DFT results

hexagonal WHfN₂ (space group P6₃/mmc) was studied in r2SCAN, where its conventional cell volume (8 atoms) equals 86.64 Å³.
ZrRh (space group Cmmm) was studied in PET-MAD-S 1.6 (machine-learned potential), where its conventional cell volume (Z = 4) equals 142.4 Å³.